Calculated properties

[r²SCAN] Cs1 Ga6 (Pm-3m): unit cell volume = 216.5 Å³, number of atoms in the cell = 7
[SevenNet-0 (machine-learned potential)] MnPtCuNi5 (Pmmm): unit cell volume (8 atoms) = 94.58 Å³
[PBE0] Mg16 O24 Sr7 V1 (P1): unit cell volume (48 atoms) = 581.3 Å³, volume per atom = 12.11 Å³
[rev-vdW-DF2] Cr1 Mo2 O8 (P-3m1): unit cell volume (Z = 1) = 160.4 Å³
[r²SCAN] K2 O4 U1 (Cmmm): unit cell volume = 298.9 Å³, number of atoms in the cell = 14, volume per atom = 21.35 Å³
[GGA-PBEsol] Ga4 Sr1 (I4/mmm): unit cell volume (10 atoms) = 205.2 Å³
[MACE-MPA-0 (machine-learned potential)] Al3 Pt1 W2 (R-3m): unit cell volume (hexagonal axes, 18 atoms) = 258.5 Å³
[SevenNet-0 (machine-learned potential)] Hf3Nb2C3N2 (I4/mmm): unit cell volume (20 atoms) = 235.5 Å³
[r²SCAN] orthorhombic TiNiSi: unit cell volume = 155.7 Å³, number of atoms in the cell = 12
[GGA-PBEsol] P5 Ta3 (Cmcm) (remark: doubtful: this method may have relaxed the cell to another structure than the given one): unit cell volume (32 atoms) = 547.9 Å³
[r²SCAN] N8 Si3 Zr3 (R3): unit cell volume (hexagonal axes, Z = 3) = 496.9 Å³
[GGA-PBEsol] Al1 Ga1 Se3 (Cc): unit cell volume = 547.2 Å³, number of formula units Z = 4, volume per atom = 27.36 Å³
[GGA-PBEsol] RbTa7Mo2N10 (P-6m2): unit cell volume = 219.4 Å³, number of atoms in the cell = 20, volume per atom = 10.97 Å³
[r²SCAN] cubic BaF2 (Fm-3m): unit cell volume = 238.3 Å³, number of formula units Z = 4
[EAM (force field)] WAl2 (Cmmm) (remark: doubtful: it relaxed to a cell whose proportions differ from the given one's by over 8%): unit cell volume (12 atoms) = 208.7 Å³, volume per atom = 17.39 Å³
[r²SCAN] Mo1 N12 W1 Zr6 (Cm): unit cell volume = 499.2 Å³, number of formula units Z = 2, volume per atom = 12.48 Å³
[LDA] CuAl2-type Ta2Ni (I4/mcm): unit cell volume (Z = 4) = 178.8 Å³
[r2SCAN+rVV10] Cu3 Ga1 S4 (I-42m): unit cell volume (Z = 2) = 283.7 Å³
[r2SCANh] Al1 Lu15 O40 Ti8 (P1): unit cell volume = 875.5 Å³, number of formula units Z = 1
[PET-OMat-S (machine-learned potential)] Fe2 Se1 Te1 (P-6m2): unit cell volume = 72.25 Å³, number of formula units Z = 1
[GGA-PBEsol] Ni2OSe (R-3m): unit cell volume (hexagonal axes, 12 atoms) = 136.4 Å³
[LDA] Cu1 Ga1 O2 (R3m): unit cell volume (hexagonal axes) = 138.1 Å³, number of atoms in the cell = 12, volume per atom = 11.51 Å³
[GGA-PBE] Cl3 Cs1 In1 (P6_3/mmc): unit cell volume = 343.6 Å³, number of atoms in the cell = 10
[GGA-PBE] Cd1 Cu2 Mg1 O4 (P3m1): unit cell volume (16 atoms) = 209.0 Å³